Simulation summary

1. Ca₄Ti₃O₁₀ in Pbca: r2SCAN me*[010] 0.57 mₑ, electron effective mass along a 0.75 mₑ, me* along c 24 mₑ
2. zincblende AlAs, vacancy-assisted diffusion of substitutional Ca on Al sites, 4- charge state: HSE06 (remark: The guest and the vacancy have formal charges of one sign, so they may repel, and be kept together only by the definition; In r2SCAN a form with the empty site further from the guest, or the host further rearranged, lies up to 0.1 eV below the lowest compact form; The r2SCAN search in 216 sites also met a path whose top is at only about 1.5 eV) barrier to long-range migration in three dimensions 1.87 eV
3. YCuGeTe₃ in Pnma: r2SCAN+rVV10 convex hull distance ΔE_hull 128 meV per atom, crystal binding energy relative to isolated atoms 3.97 eV per atom, mass density 6.12 g cm⁻³, ΔHf (incl. SOC) -0.623 eV per atom
4. MgHgS₂ in R3m: PBEsol calculated energy gap 0.70 eV
5. NbNiB₂ in Pnma: r2SCAN thermal pressure coefficient along the a axis at 300 K 6.0 MPa/K, b-axis thermal pressure coefficient at 300 K 4.6 MPa/K, ∂Pc/∂T at constant strain at 300 K 5.5 MPa/K
6. Ta₄Fe₄Ru₄Al₃Sn in P4̄3m: r2SCAN calculated energy gap 0.00 eV
7. MgIn₅Te₈ in C2: r2SCAN+rVV10 (remark: metallic, and in good metals electrons carry most of the heat) longitudinal sound velocity vL 2.34 km s⁻¹, vt 1.12 km s⁻¹, Debye sound velocity vD 1.26 km s⁻¹, Debye characteristic temperature 113 K, minimum lattice thermal conductivity 0.23 W m⁻¹ K⁻¹
8. V4MoRu in P4/mmm: r2SCAN C11 417 GPa, C12 150 GPa, C13 149 GPa, C33 405 GPa, C44 67.2 GPa, C66 77.1 GPa
9. CaMg₃SiN₄ in I4₁/a, Mn incorporated on the Mg sublattice, at (0.02, 0.09, 0.06), Wyckoff 16f: r2SCAN with HSE06 band edges 300 K emission peak width (FWHM) for capture of a CBM electron by the +1 charge state 0.64 eV
10. W₂MoS₅Se in Cm: PET-OMAD-S+D3(BJ) (machine-learned potential) (remark: without LO-TO splitting) maximum zone-center phonon frequency (no LO-TO splitting) 438 cm-1
11. NbNiPt in C2/c, +4.5% biaxial strain in the (001) plane: HSE06 lowest ω_opt(Γ) (< 0 if imaginary) 79.57 cm-1
12. Ti₅VN₃ in Cmmm: vdW-DF-cx DOS within ~0.4 eV of EF 0.558 states/eV per atom
13. CaB₂O₄(I): HSE06 calculated energy gap 7.13 eV
14. BaBiO3 in R-3: r2SCAN O 2p orbital occupancy per atom 5.0, O 2p-band center vs. EF (occupied states) -3.14 eV
15. Mn2AlIn3 in Fmmm: r2SCAN ΔEf -0.02 eV per atom
16. LiS in P1̄, with the lattice vectors of LiSe: HSE06 calculated energy gap 2.99 eV
17. Ni₆₃Ta₃₇ glass: r2SCAN (remark: a learned potential made the glass) ρ 13.01 g cm⁻³, average coordination number 12.3, average nearest-neighbor bond length 2.660 Å, ΔE_form -0.151 eV per atom
18. Hf2RuZn in P4/mmm: r2SCAN ΔEf -0.49 eV per atom
19. La₂AgO₂ in I4/mmm: r2SCAN average volume of silver atoms by Bader partitioning 38.5 Å^3, average volume of lanthanum atoms by Bader partitioning 21.5 Å^3, average volume of oxygen atoms by Bader partitioning 14.2 Å^3
20. C₂H₇N in P2₁/c: r2SCAN+rVV10 convex hull distance ΔE_hull 60 meV per atom, crystal binding energy relative to isolated atoms 3.87 eV per atom, mass density 1.05 g cm⁻³
21. CaPo in Fm-3m, temperature: 300: Boltzmann equation in PET-MAD, on a structure that the potential relaxed and DFT didn't mean lattice thermal conductivity κL at 300 K (BTE, machine learning potential) 6.16 W m⁻¹ K⁻¹, lattice thermal conductivity (LTC) along the highest-LTC direction, MLFF-based BTE, 300 K 6.16 W m⁻¹ K⁻¹, smallest principal value of the MLIP-based BTE lattice thermal conductivity tensor at 300 K 6.16 W m⁻¹ K⁻¹, lattice thermal conductivity anisotropy ratio κ_max/κ_min at 300 K (BTE, machine-learned potential) 1.00, average isotopically pure lattice thermal conductivity at 300 K (BTE, machine-learning potential) 6.17 W m⁻¹ K⁻¹, average phonon linewidth as a percentage of frequency at 300 K from a BTE calculation with a machine learning potential (MLP) 3.00 %
22. BaTi₆O₁₂ in P1̄: r2SCAN+U C24 12.2 GPa, C25 -13.9 GPa, C26 20.3 GPa, C34 -4.2 GPa, C35 7.9 GPa, C36 -15.7 GPa
23. CaSc2S4 in Fd-3m: r2SCAN EFG tensor eigenvalue Vzz for Ca 0.00 ×10²¹ V/m², EFG tensor eigenvalue Vzz for Sc -1.26 ×10²¹ V/m², scandium electric field gradient (EFG) asymmetry parameter 0.00, unsigned quadrupole coupling constant (QCC) of Sc 6.73 MHz, highest nuclear quadrupole resonance frequency of scandium 1.44 MHz, EFG tensor eigenvalue Vzz for S -1.85 ×10²¹ V/m²
24. AlB2-type MnB₂, evaluated at temperature T = 600 K: r2SCAN median mean free path of heat carriers 48 nm, median group velocity vg of the heat carriers 4.9 km s⁻¹, median τph (heat carriers) 11 ps
25. Li3TaSeS3 in R3m: r2SCAN+rVV10 average volume of lithium atoms by Bader partitioning 3.9 Å^3, average volume of tantalum atoms by Bader partitioning 15.0 Å^3, average volume of selenium atoms by Bader partitioning 48.9 Å^3, average volume of sulfur atoms by Bader partitioning 42.0 Å^3
26. ScSnNbO₆ in P4₂nm: r2SCAN convex hull distance ΔE_hull 47 meV per atom, crystal binding energy relative to isolated atoms 6.23 eV per atom, mass density 5.44 g cm⁻³, ΔHf (incl. SOC) -2.813 eV per atom
27. KAgCoBr4 in I-4: r2SCAN+U+rVV10 me* in the ab plane 18 mₑ
28. MgSeO4 in Cmcm: r2SCAN convex hull distance ΔE_hull 0.0 meV per atom, crystal binding energy relative to isolated atoms 4.17 eV per atom, mass density 3.83 g cm⁻³
29. Nb5Ga3, (101) film, about 11 Å thick, with Ta for the outermost Nb: PBEsol DOS within ~0.2 eV of EF 0.896 states/eV per atom
30. YHf2Co9 in R-3m: r2SCAN calculated band-gap energy (incl. SOC) 0.00 eV
31. BaZrO₃ in R3̄: HSE06+BSE binding energy Eb of the lowest-energy direct exciton 0.618 eV, optical gap (lowest bright exciton) 5.405 eV, index of refraction at 589 nm (excitons included) 2.082
32. YbMgAu in Pnma: r2SCAN C44 35.8 GPa, C55 22.3 GPa, C66 36.4 GPa